Calculated properties

r2SCAN meta-GGA predicts that Ba2Cu2I in P-6m2, No. 187 has a unit-cell volume (5 atoms) of 163.9 Å³ and a volume per atom of 32.79 Å³.